formula; symmetry; case; theory; remark; result
tantalum pentoxide (110)/molybdenum trioxide (100) heterointerface; -; -; r²SCAN+rVV10 with HSE06 band edges; -; "valence band discontinuity ΔE_v (positive if higher in Ta₂O₅) 2.30 eV; conduction band discontinuity ΔE_c (positive if higher in Ta₂O₅) 3.78 eV"
As4 Hf2 Ni1 Pd3 Zr1; Pm; -; DFT-r2SCAN; -; product of resistivity and electron mean free path along the least favourable axis 313 ×10⁻¹⁶ Ω m²
FeCo3Si2; C2/m; at 2.5 GPa; DFT-PBEsol; -; magnetic moment 0.7 μB per atom
Co1 Ge2 Pt2 Ti1; P6̄m2; at 9 GPa; DFT-r2SCAN; doubtful; atomic volume 14 Å³/atom